DFT results

AgC₂Na [P4/mmm, #123] | PBEsol+D3 | cell volume V 70.94 Å³ | number of formula units Z 1
Cu₂O₂Sr [I4₁/amd, #141] | r²SCAN | cell volume V 293.3 Å³ | number of formula units Z 4 | volume per atom 14.66 Å³